compound	symmetry	method	Sommerfeld constant [mJ/(mol K²)]
cubic CGa2Nb3	No. 213	PBEsol+DMFT	3.408